Simulation summary

Task: estimate the r2SCAN result for rock salt CaO.
Answer: highest lattice vibrational frequency 566 cm⁻¹, highest Γ-point LO phonon wavenumber 566 cm⁻¹, average phonon frequency 295 cm⁻¹, Debye temperature from the mean phonon frequency 566 K, largest gap in the vibrational density of states (VDOS) 0 cm⁻¹ and zero-point vibrational energy 54.8 meV atom⁻¹
In the lab, CaO (Fm-3m) shows a zone-centre LO phonon of 585 cm⁻¹ and a Debye temperature of 654 K (lime, from elastic constants).

Task: estimate the r2SCAN+U result for SrNi2V2O8 (I4_1cd, #110).
Answer: highest lattice vibrational frequency 934 cm⁻¹, average phonon frequency 378 cm⁻¹, Debye temperature from the mean phonon frequency 725 K, largest gap in the vibrational density of states (VDOS) 275 cm⁻¹, zero-point vibrational energy 70.3 meV atom⁻¹ and c_v at 298 K 0.558 J/g·K

Q: What does r2SCAN+rVV10 give for Ir(SO4)2 (C2/m, #12) (remark: has imaginary modes; may be too low, without LO-TO splitting)?
A: The highest lattice vibrational frequency is 1377 cm⁻¹.

Task: estimate the r2SCAN result for BaIrIn4 (Pmma, #51).
Answer: highest lattice vibrational frequency 231 cm⁻¹, average phonon frequency 101 cm⁻¹, Debye temperature from the mean phonon frequency 194 K, largest gap in the vibrational density of states (VDOS) 67 cm⁻¹, zero-point vibrational energy 18.8 meV atom⁻¹ and c_v at 298 K 0.185 J/g·K

Q: What does r2SCAN give for Ba2Bi2Si4O13 (C2/c, #15)?
A: The highest lattice vibrational frequency is 1094 cm⁻¹, the highest Γ-point LO phonon wavenumber is 1094 cm⁻¹, the average phonon frequency is 418 cm⁻¹, the Debye temperature from the mean phonon frequency is 803 K, the largest gap in the vibrational density of states (VDOS) is 105 cm⁻¹ and the zero-point vibrational energy is 77.8 meV atom⁻¹.

Task: estimate the r2SCAN result for Ba3V2O8 (R-3m).
Answer: highest lattice vibrational frequency 935 cm⁻¹, highest Γ-point LO phonon wavenumber 935 cm⁻¹, average phonon frequency 331 cm⁻¹, Debye temperature from the mean phonon frequency 635 K, largest gap in the vibrational density of states (VDOS) 370 cm⁻¹ and zero-point vibrational energy 61.5 meV atom⁻¹

Task: estimate the r2SCAN result for Y2AgO4 (I4/mmm) (remark: has imaginary modes; may be too low, without LO-TO splitting).
Answer: highest lattice vibrational frequency 729 cm⁻¹

Task: estimate the r2SCAN result for RbAuF4 (I4/mcm).
Answer: highest lattice vibrational frequency 632 cm⁻¹, highest Γ-point LO phonon wavenumber 632 cm⁻¹, average phonon frequency 232 cm⁻¹, Debye temperature from the mean phonon frequency 445 K, largest gap in the vibrational density of states (VDOS) 291 cm⁻¹ and zero-point vibrational energy 43.1 meV atom⁻¹

Task: estimate the r2SCAN result for half-Heusler YNiSb.
Answer: highest lattice vibrational frequency 211 cm⁻¹, highest Γ-point LO phonon wavenumber 210 cm⁻¹, average phonon frequency 151 cm⁻¹, Debye temperature from the mean phonon frequency 289 K, largest gap in the vibrational density of states (VDOS) 7 cm⁻¹ and zero-point vibrational energy 28.0 meV atom⁻¹

Task: estimate the r2SCAN+U result for MgCo3MnO8 (C2, #5).
Answer: highest lattice vibrational frequency 694 cm⁻¹, highest Γ-point LO phonon wavenumber 686 cm⁻¹, average phonon frequency 445 cm⁻¹, Debye temperature from the mean phonon frequency 854 K, largest gap in the vibrational density of states (VDOS) 0 cm⁻¹ and zero-point vibrational energy 82.8 meV atom⁻¹

Task: estimate the r2SCAN result for SnB4S7 (Pmn2_1, #31).
Answer: highest lattice vibrational frequency 774 cm⁻¹, average phonon frequency 385 cm⁻¹, Debye temperature from the mean phonon frequency 738 K, largest gap in the vibrational density of states (VDOS) 85 cm⁻¹, zero-point vibrational energy 71.5 meV atom⁻¹ and c_v at 298 K 0.571 J/g·K

Q: What does r2SCAN+rVV10 give for Cd5SeS4 (R3m, #160)?
A: The highest lattice vibrational frequency is 299 cm⁻¹, the average phonon frequency is 165 cm⁻¹, the Debye temperature from the mean phonon frequency is 316 K, the largest gap in the vibrational density of states (VDOS) is 33 cm⁻¹, the zero-point vibrational energy is 30.6 meV atom⁻¹ and the c_v at 298 K is 0.303 J/g·K.

Task: estimate the r2SCAN result for K2SnO3 (Pnma, #62).
Answer: highest lattice vibrational frequency 713 cm⁻¹, highest Γ-point LO phonon wavenumber 713 cm⁻¹, average phonon frequency 266 cm⁻¹, Debye temperature from the mean phonon frequency 511 K, largest gap in the vibrational density of states (VDOS) 63 cm⁻¹ and zero-point vibrational energy 49.5 meV atom⁻¹

Q: What does r2SCAN give for BeZnSn2As4 (I-42m, #121)?
A: The highest lattice vibrational frequency is 495 cm⁻¹, the highest Γ-point LO phonon wavenumber is 488 cm⁻¹, the average phonon frequency is 196 cm⁻¹, the Debye temperature from the mean phonon frequency is 376 K, the largest gap in the vibrational density of states (VDOS) is 172 cm⁻¹ and the zero-point vibrational energy is 36.5 meV atom⁻¹.

Task: estimate the r2SCAN result for Ag2O3 (Fdd2).
Answer: highest lattice vibrational frequency 614 cm⁻¹, highest Γ-point LO phonon wavenumber 614 cm⁻¹, average phonon frequency 339 cm⁻¹, Debye temperature from the mean phonon frequency 650 K, largest gap in the vibrational density of states (VDOS) 96 cm⁻¹ and zero-point vibrational energy 63.0 meV atom⁻¹

Task: estimate the r2SCAN result for NiCo4VS8 (R3m, #160) (remark: may be too low, without LO-TO splitting).
Answer: highest lattice vibrational frequency 524 cm⁻¹

Task: estimate the r2SCAN result for MgZn3O4 (Pmn21).
Answer: highest lattice vibrational frequency 630 cm⁻¹, highest Γ-point LO phonon wavenumber 630 cm⁻¹, average phonon frequency 340 cm⁻¹, Debye temperature from the mean phonon frequency 651 K, largest gap in the vibrational density of states (VDOS) 72 cm⁻¹ and zero-point vibrational energy 63.2 meV atom⁻¹

Q: What does r2SCAN give for Sr3SiP4 (Pnma, #62)?
A: The highest lattice vibrational frequency is 520 cm⁻¹, the highest Γ-point LO phonon wavenumber is 520 cm⁻¹, the average phonon frequency is 202 cm⁻¹, the Debye temperature from the mean phonon frequency is 387 K, the largest gap in the vibrational density of states (VDOS) is 54 cm⁻¹ and the zero-point vibrational energy is 37.5 meV atom⁻¹.

Q: What does r2SCAN give for ZnPtF6 (R-3)?
A: The highest lattice vibrational frequency is 648 cm⁻¹, the highest Γ-point LO phonon wavenumber is 640 cm⁻¹, the average phonon frequency is 299 cm⁻¹, the Debye temperature from the mean phonon frequency is 574 K, the largest gap in the vibrational density of states (VDOS) is 184 cm⁻¹ and the zero-point vibrational energy is 55.7 meV atom⁻¹.

Task: estimate the r2SCAN result for RhSbSe (P2_13, #198).
Answer: highest lattice vibrational frequency 255 cm⁻¹, highest Γ-point LO phonon wavenumber 255 cm⁻¹, average phonon frequency 174 cm⁻¹, Debye temperature from the mean phonon frequency 334 K, largest gap in the vibrational density of states (VDOS) 0 cm⁻¹ and zero-point vibrational energy 32.4 meV atom⁻¹

Q: What does r2SCAN give for CuMnCr4Se8 (F-43m, #216)?
A: The highest lattice vibrational frequency is 275 cm⁻¹, the average phonon frequency is 171 cm⁻¹, the Debye temperature from the mean phonon frequency is 328 K, the largest gap in the vibrational density of states (VDOS) is 8 cm⁻¹, the zero-point vibrational energy is 31.8 meV atom⁻¹ and the c_v at 298 K is 0.342 J/g·K.

Task: estimate the r2SCAN result for Ca2Pt2Ge (C2/c, #15).
Answer: highest lattice vibrational frequency 237 cm⁻¹, average phonon frequency 136 cm⁻¹, Debye temperature from the mean phonon frequency 261 K, largest gap in the vibrational density of states (VDOS) 0 cm⁻¹, zero-point vibrational energy 25.3 meV atom⁻¹ and c_v at 298 K 0.220 J/g·K

Task: estimate the r2SCAN result for GaTaO4 (Cmmm, #65).
Answer: highest lattice vibrational frequency 839 cm⁻¹, average phonon frequency 379 cm⁻¹, Debye temperature from the mean phonon frequency 727 K, largest gap in the vibrational density of states (VDOS) 0 cm⁻¹, zero-point vibrational energy 70.5 meV atom⁻¹ and c_v at 298 K 0.354 J/g·K

Q: What does r2SCAN+rVV10 give for AgAlSiTe4 (I-4, #82)?
A: The highest lattice vibrational frequency is 370 cm⁻¹, the highest Γ-point LO phonon wavenumber is 369 cm⁻¹, the average phonon frequency is 156 cm⁻¹, the Debye temperature from the mean phonon frequency is 300 K, the largest gap in the vibrational density of states (VDOS) is 104 cm⁻¹ and the zero-point vibrational energy is 29.1 meV atom⁻¹.